Computed values

Task: estimate the HSE06 result for C12H14CuN4O5 (C2).
Answer: sizes of the largest moments within atomic spheres (Cu) 0.74 μB

Q: What does HSE06 give for Ca3 La1 O12 V4 (Pm)?
A: The sizes of the largest moments within atomic spheres (V) is 0.97 μB.